First-principles data

formula; symmetry; method; result
GaAlZn8Ti10; I4/mmm; DFT (r2SCAN); "volume of the unit cell 610.9 Å³; number of formula units Z 2"
Sm8ZrPd7Sb16; I-4m2; DFT (r2SCAN); "volume of the unit cell (64 atoms) 1571 Å³; volume per atom 24.54 Å³"
Cu2MgSc; P63/mmc; DFT (r2SCAN); "volume of the unit cell 132.3 Å³; number of atoms in the cell 8"
Pt5IrNb2; I4/mmm; AM05; "volume of the unit cell (Z = 2) 243.9 Å³; volume per atom 15.24 Å³"
CoYb3; Pnma; DFT (r2SCAN); volume of the unit cell (Z = 4) 400.7 Å³
wurtzite CuCl; P63mc; DFT (PBEsol); volume of the unit cell (4 atoms) 74.20 Å³
PrSF; P4/nmm; r²SCAN+rVV10; "volume of the unit cell 109.6 Å³; number of formula units Z 2"
CoV6Si; Pm-3; DFT (r2SCAN); volume of the unit cell (Z = 1) 100.5 Å³